We ran PET-OMat-S (machine-learned potential) on TaW (Cmmm) and found that its cell volume is 68.29 Å³ and its number of formula units Z is 2.
We ran r2SCAN on NiCu (P-6m2) and found that its conventional cell volume is 21.80 Å³ and its number of atoms in the cell is 2.
When alpha-Sn is calculated with r2SCAN+D3(BJ), the conventional cell volume (8 atoms) is 277.4 Å³ and the volume per atom is 34.67 Å³.
We ran PBEsol on rutile PtO2 and found that its unit-cell volume is 65.42 Å³ and its number of atoms in the cell is 6.
When Sc8Pt4Cu2ZnCd (P2/m) is calculated with r2SCAN+SOC, the cell volume is 286.7 Å³, the number of atoms in the cell is 16 and the volume per atom is 17.92 Å³.
We ran r2SCAN on YZrIr2Ga (F222) and found that its unit cell volume is 394.8 Å³ and its number of formula units Z is 4.
When Nb6Mo5Al (Immm) is calculated with PBEsol, the volume of the conventional unit cell (24 atoms) is 391.4 Å³.
When Mg2SO (P4/mmm) is calculated with PBE+D3(BJ), the unit-cell volume is 54.55 Å³ and the number of atoms in the cell is 4.
When In5N2PAs2 (R3m) is calculated with PBEsol, the cell volume V (hexagonal axes) is 662.0 Å³ and the number of atoms in the cell is 30.
When Pd5As3 (Pmmn) is calculated with r2SCAN+rVV10, the unit cell volume is 259.5 Å³ and the number of atoms in the cell is 16.
When C10N2SeF6 (P21) is calculated with r2SCAN+D4, the cell volume V (Z = 2) is 467.8 Å³.
We ran r2SCAN on Hg2Mg4Se5Te (P3m1) and found that its volume of the unit cell (12 atoms) is 339.9 Å³.